Q: What does r2SCAN with HSE06 band edges give for F substituting for O in HfGeO4 in I41/a, #88 (at the chemical potential limit most favorable to the defect)?
A: The defect formation energy of the +1 charge state for EF at the valence band edge is -2.60 eV, the defect formation energy of the 0 charge state for EF at the valence band edge is 2.18 eV and the defect formation energy of the -1 charge state for EF at the valence band edge is 6.65 eV.

Q: What does r2SCAN+SOC give for hole transport in La2Hf2O5S2 in I4/mmm, #139?
A: The (S²σ/τ)_max at T = 300 K subject to abs(S) ≥ 100 μV/K is 5.9 ×10¹⁰ W/(m K² s).

Task: estimate the r2SCAN result for NaCuS in F-43m, #216.
Answer: volume 17.4 Å3/atom

Q: What does r2SCAN give for Ba2Ir2Al7Tl in P2/m?
A: The volume is 22.5 Å3/atom.

Task: estimate the r2SCAN result for Y6Ni2Rh in Immm, #71.
Answer: width of the hyperbolic region 0.00 eV and ⟨ε2^inter⟩ (800–2500 nm) 34

Q: What does r2SCAN give for La2Rh3CuSi4 in P-4m2, #115?
A: The ρλ along the worst axis is 30.9 ×10⁻¹⁶ Ω m².

Task: estimate the r2SCAN shifted to the HSE06 gap result for BaBi6O4(PO4)4 in P-1, #2.
Answer: long-wavelength refractive index 2.01, ε∞ 4.04, refractive index n (λ = 589 nm) 2.05, Δn(λ → ∞) 0.049, Δn(589 nm) 0.054 and V-number 32

Task: estimate the r2SCAN+SOC result for Ca2GaGeP in P21/m (remark: The undoped crystal's own electrons and holes change the coefficient by 10 μV/K or more up to 10¹⁹ per cm³ at 300 K, up to 10¹⁹ at 600 K and up to 10²⁰ at 900 K, and the second set's often at heavier doping and lower temperature too. Those values hang on the gap, and on giving electrons and holes the same relaxation time. r2SCAN usually makes a gap too narrow. HSE06 gives these bands a gap of 0.34 eV).
Answer: intrinsic conductivity per relaxation time σ/τ at 300 K along the least conductive axis 0.19 ×10¹⁸ per Ω m s, intrinsic conductivity per relaxation time σ/τ at 600 K along the least conductive axis 0.97 ×10¹⁸ per Ω m s and intrinsic conductivity per relaxation time σ/τ at 900 K along the least conductive axis 2.0 ×10¹⁸ per Ω m s

Q: What does HSE06 give for C10H10O4S2 in P-1, #2?
A: The calculated E_gap is 3.83 eV.

Task: estimate the r2SCAN result for Li3Tc2O6 in C2/m, #12.
Answer: energy above the convex hull 55 meV/atom, cohesive energy of the solid 5.01 eV/atom and mass density 4.90 g cm⁻³

Q: What does PBEsol+SOC give for α-O in C2/m (at 3 GPa)?
A: The maximum local spin moment is 0.807 Bohr magnetons and the largest orbital moment magnitude on any atom is 0.001 Bohr magnetons.

Q: What does r2SCAN give for ZnAlPSe in R3m, #160?
A: The directionally averaged linear thermal expansion coefficient αL at 100 K is 1.8 ppm/K, the directionally averaged linear thermal expansion coefficient αL at 200 K is 4.6 ppm/K, the directionally averaged linear thermal expansion coefficient αL at 300 K is 5.7 ppm/K, the directionally averaged linear thermal expansion coefficient αL at 400 K is 6.2 ppm/K, the directionally averaged linear thermal expansion coefficient αL at 500 K is 6.5 ppm/K and the directionally averaged linear thermal expansion coefficient αL at 700 K is 6.7 ppm/K.

Q: What does r2SCAN give for ZnAl2Se2S2 in C2?
A: The E_f is -1.09 eV/atom.

Task: estimate the r2SCAN+rVV10 result for SrSnS2 in Amm2, #38.
Answer: CBM effective mass 0.16 mₑ

Task: estimate the r2SCAN+rVV10 result for Ta2WSe4Te2 in P3m1.
Answer: unit-cell edge length a 3.474 Å and lattice parameter c 20.72 Å

Q: What does r2SCAN give for FeNi2Zn in I4/mmm, #139?
A: The principal component of the electric field gradient at the zinc site is 0.10 ×10²¹ V/m², the Zn-site field-gradient asymmetry parameter is 0.00, the magnitude of CQ(Zn) is 0.302 MHz and the position of the highest-frequency peak in the zinc NQR spectrum is 0.090 MHz.

Task: estimate the r2SCAN result for Cu2CdSiTeS3 in Pmn21.
Answer: net spin moment 0.00 μB per atom

Q: What does r2SCAN+rVV10 give for CsRbSiO2S in C2/m?
A: The energy above the convex hull is 72 meV/atom, the cohesive energy of the solid is 4.67 eV/atom and the mass density is 3.55 g cm⁻³.

Task: estimate the r2SCAN result for Fe3CoAs8 in P2/m, #10.
Answer: principal component of the electric field gradient at the cobalt site 6.74 ×10²¹ V/m², Co-site field-gradient asymmetry parameter 0.99, magnitude of CQ(Co) 68.4 MHz and position of the highest-frequency peak in the cobalt NQR spectrum 13.1 MHz

Q: What does r2SCAN+rVV10 give for Sc3Bi2Te in Fddd?
A: The DOS at the Fermi level (SOC included) is 0.41 per eV per atom.

Q: What does PET-OMat-S (machine-learned potential) give for Mn2CuC in R-3m?
A: The Hill shear modulus is 69.36 GPa, the polycrystalline Young's modulus (Hill) is 178.4 GPa, the C11 is 254.6 GPa, the C12 is 71.31 GPa, the C13 is 95.69 GPa and the C33 is 219.0 GPa.

Q: What does r2SCAN with HSE06's shift give for non-crystalline (Ta2O5)0.852(ZrO2)0.148 (remark: a learned potential made the glass)?
A: The calculated optical band gap (Tauc) is 4.687 eV and the n(633 nm) is 2.098.

Q: What does BEEF-vdW give for BaAlInPo4 in I222, #23?
A: The volume is 41.4 Å3/atom.

Q: What does r2SCAN give for Hf2Zn3Ga3 in Pmmm?
A: The average Bader charge of Hf is 1.32 e, the average Bader charge of Zn is -0.34 e and the average Bader charge of Ga is -0.54 e.

Task: estimate the HSE06 result for Cs3AcNp2Te6 in C2/m, #12.
Answer: calculated E_gap 1.59 eV

Task: estimate the r2SCAN result for RhSb in Pnma.
Answer: shear modulus 63.6 GPa, elastic modulus (E) 167 GPa, Poisson ratio (ν) 0.31, mass density 10 g cm⁻³, K 145 GPa and universal anisotropic index 0.52
When it is measured, the density is 10.27 g/cm³ (MnP type, bracketed value, consistent with X-ray cell).

Q: What does HSEsol give for Li4SnTeSe3 in Aea2, #41?
A: The calculated smallest direct band-gap energy Eg,dir is 2.20 eV, the mass density is 3.85 g cm⁻³ and the formation energy with respect to competing phases is 27 meV/atom.

Task: estimate the r2SCAN result for Tl6PoO6 in R-3.
Answer: magnitude of CQ(O) 6.40 MHz and position of the highest-frequency peak in the oxygen NQR spectrum 1.91 MHz

Task: estimate the r2SCAN+rVV10 result for Fr4ZnP2 in R-3m.
Answer: volume 43.7 Å3/atom

Task: estimate the HSE06+SOC result for hole transport in CsMo3Se3 in P63/m, #176.
Answer: maximum power factor per unit relaxation time (PF/τ) at 600 K 1.0 ×10¹⁰ W/(m K² s) and maximum power factor per unit relaxation time (PF/τ) at 900 K 0.15 ×10¹⁰ W/(m K² s)

Task: estimate the SevenNet-0+D3(BJ) (machine-learned potential) result for KNa2SbO4 in I-42m, #121.
Answer: C44 17.18 GPa, Poisson's ratio (Hill) 0.308, polycrystalline P-wave velocity 4.087 km/s, vt (polycrystal) 2.152 km/s and θD from the mean sound velocity 282.2 K

Task: estimate the PET-OMat-S (machine-learned potential) result for ordered Zr0.5Ti0.5Co2 in F-43m, #216.
Answer: Hill shear modulus 75.84 GPa, polycrystalline Young's modulus (Hill) 194.9 GPa, C11 235.9 GPa, C12 108.8 GPa, C44 85.31 GPa and Poisson's ratio (Hill) 0.285